{"compound": "Ce2RhIr", "space_group": "P21/m, monoclinic", "method": "r2SCAN", "permittivity at 633 nm (ε1)": 10, "permittivity at 633 nm (ε2)": 28}
{"compound": "orthorhombic La3Ni2O7", "space_group": "Cmcm, orthorhombic", "method": "r2SCAN+U", "permittivity at 633 nm (ε1)": 3.5, "permittivity at 633 nm (ε2)": 1.6}